r2SCAN+D3(BJ) run on C₁₈H₁₂N₂S₂ (space group P-1) finished: volume of the unit cell (34 atoms) = 353.1 Å³
DFT (r2SCAN) run on MgS (space group F-43m) finished: volume of the unit cell (8 atoms) = 181.6 Å³
DFT (r2SCAN) run on Hg₂LaNaP₂ (space group P-3m1) finished: volume of the unit cell = 142.3 Å³, number of atoms in the cell = 6
DFT (r2SCAN) run on ordered ScZr₀.₂₅Ti₀.₇₅Co₂ (space group Pm-3m) (remark: doubtful) finished: volume of the unit cell = 236.5 Å³, number of atoms in the cell = 16
DFT-PBEsol run on MnSnTi₂ (space group Fm-3m) (remark: doubtful) finished: volume of the unit cell = 248.7 Å³, number of atoms in the cell = 16
PET-MAD-S 1.6 (machine-learned potential) run on MoV₈ (space group I4/mmm) finished: volume of the unit cell (18 atoms) = 247.5 Å³
r2SCANh run on Ba₂BiLaO₆ (space group R-3) finished: volume of the unit cell (hexagonal axes, Z = 3) = 507.6 Å³
SevenNet-0 (machine-learned potential) run on CoGaRuTi (space group F-43m) finished: volume of the unit cell = 215.3 Å³, number of formula units Z = 4
DFT-PBEsol run on pyrite-type PtSb₂ (space group Pa-3) finished: volume of the unit cell (12 atoms) = 269.5 Å³, volume per atom = 22.46 Å³
LAK run on Ga4SbAs3 (space group P63mc) finished: volume of the unit cell = 408.8 Å³, number of atoms in the cell = 16
SCAN+rVV10 run on Ni2CuSn (space group P4/mmm) finished: volume of the unit cell (Z = 1) = 50.91 Å³
MACE-MPA-0 (machine-learned potential) run on Co₂Mg₄NiRhSb₄ (space group I222) finished: volume of the unit cell (24 atoms) = 451.8 Å³
SevenNet-0 (machine-learned potential) run on Al₂Fe₅ (space group R-3m) finished: volume of the unit cell (hexagonal axes) = 251.4 Å³, number of formula units Z = 3
r2SCAN+rVV10 run on K₆S₄Zn (space group P6₃mc) finished: volume of the unit cell = 620.2 Å³, number of formula units Z = 2
DFT (r2SCAN) run on CsHS2O7 (space group P-1) finished: volume of the unit cell = 353.5 Å³, number of formula units Z = 2
r2SCAN+rVV10 run on K2LiInAs2 (space group Cmce) finished: volume of the unit cell (48 atoms) = 1262 Å³